Computed values

At the TPSSh level, InGaTe5 (Cmc21) (remark: doubtful: it includes the strain energy of another functional's geometry) shows an energy of mixing from Ga2Te5 and In2Te5 in the Cmc21 structure of 1.116 meV/atom.